Calculated properties

PBE+U predicts that Co3Cs4F12Sr (P1) (remark: another spin order may be lower) has a magnetic moment of 3.0 μB/formula unit. PBEsol predicts that Y5TaN6 (C2/m) has a magnetic moment of 0.00 μB/formula unit. r²SCAN+rVV10 gives BiAl2O5 (Pnnm) a magnetic moment of 0.00 μB/formula unit. r²SCAN predicts that calcium tetraborate (CaB4O7) (Pnma) has a magnetic moment of 0.00 μB/formula unit. r²SCAN+U gives MnPdO3 (R-3) a magnetic moment of 1.0 μB/formula unit. PBEsol+SOC gives CoMn2Sn (F-43m) (remark: other calculations of this phase find no net moment) a magnetic moment of 7.74 μB/formula unit. r²SCAN gives Co2CsKO4 (P1) a magnetic moment of 0.00 μB/formula unit. PBEsol predicts that Fe2PtNi9 (P4/mmm) (remark: another spin order may be lower) has a magnetic moment of 11.44 μB/formula unit. r²SCAN+rVV10 predicts that Cl3Na4PZn (P-3m1) has a magnetic moment of 0.00 μB/formula unit. LAK gives nickel tungstate (NiWO4) (P2/c) (remark: other calculations of this phase find no net moment) a magnetic moment of 2.00 μB/formula unit. r²SCAN gives Au2Cu6Mn (C2/m) a magnetic moment of 0.00 μB/formula unit. MS0 predicts that CuMnO2 (R-3m) (remark: another spin order may be lower) has a magnetic moment of 4.0 μB/formula unit. r²SCAN gives N16WZr15 (P-6m2) a magnetic moment of 0.00 μB/formula unit. PW91 gives β-manganese dioxide a magnetic moment of 0.00 μB/formula unit. HSE06+D3 predicts that As3S4SbW2 (Pc) has a magnetic moment of 0.00 μB/formula unit. r²SCAN gives Ca3MoN8Ta3 (R-3m) a magnetic moment of 0.00 μB/formula unit. r²SCAN predicts that Fe2Ir2YZr (Imm2) has a magnetic moment of 4.95 μB/formula unit. PBE predicts that ferric oxide (Fe2O3) (Imm2) has a magnetic moment of 0.00 μB/formula unit. r²SCAN+U predicts that CoK3O2 (P42/mnm) has a magnetic moment of 0.00 μB/formula unit. PBEsol+SOC predicts that Mn2FeAs (F-43m) (remark: other calculations of this phase find no net moment) has a magnetic moment of 3.00 μB/formula unit. PBEsol gives CoMn5Pt6 (Cmmm) (remark: another spin order may be lower) a magnetic moment of 21.70 μB/formula unit. r²SCAN predicts that C3Hf4O (Cmmm) has a magnetic moment of 0.00 μB/formula unit. r²SCAN+U predicts that lead iron tantalate (Pb2FeTaO6) (Amm2) has a magnetic moment of 0.00 μB/formula unit. r²SCAN predicts that Pd6Si (Cmcm) has a magnetic moment of 0.00 μB/formula unit.